DFT results

Ga2AlN3 (space group Cmc21) by r2SCAN+rVV10 → ΔEf -1.02 eV per atom
B2 ScCu (space group Pm-3m) by r2SCAN+rVV10 → ΔEf -0.26 eV per atom